Within HSE06, Cl on C's site next to Ti on Si's site in 4H-SiC (space group P63mc) is found to have a binding energy (positive if they attract) (Cl_C(+3) + Ti_Si(0) → Cl_C–Ti_Si(+3)) of 1.16 eV, a binding energy (positive if they attract) (Cl_C(+2) + Ti_Si(0) → Cl_C–Ti_Si(+2)) of 1.39 eV, a binding energy (positive if they attract) (Cl_C(+1) + Ti_Si(0) → Cl_C–Ti_Si(+1)) of 1.36 eV, a binding energy (positive if they attract) (Cl_C(0) + Ti_Si(0) → Cl_C–Ti_Si(0)) of 1.21 eV and a binding energy (positive if they attract) (Cl_C(-1) + Ti_Si(0) → Cl_C–Ti_Si(-1)) of 1.05 eV.
Within HSE06, the La–Al complex (La$_{Hf}$–Al$_{Zr}$) in ordered Hf$_{0.5}$Zr$_{0.5}$O$_{2}$ (space group Pc) (compositionally ordered alloy) (remark: the host may rearrange around Al_Zr–La_Hf(0)) is found to have a binding energy (positive if they attract) (Al_Zr(0) + La_Hf(0) → Al_Zr–La_Hf(0)) of 1.42 eV.
The Sr–Sc complex (Sr$_{Hf}$–Sc$_{Hf}$) in m-HfO$_{2}$ was studied in r2SCAN (remark: the host may rearrange around Sc_Hf–Sr_Hf(-1); the host may rearrange around Sr_Hf(0)), where its binding energy (positive if they attract) (Sc_Hf(-1) + Sr_Hf(0) → Sc_Hf–Sr_Hf(-1)) equals 0.58 eV.
Within HSE06, the Mg–C complex (Mg$_{Zr}$–C$_{O}$) in monoclinic ZrO$_{2}$ (space group P2$_{1}$/c) is found to have a binding energy (positive if they attract) (Fermi level at mid-gap) of 3.26 eV, a binding energy (positive if they attract) (Fermi level at the conduction band's bottom) of -1.26 eV and a binding energy (positive if they attract) (between neutral defects) of 4.93 eV.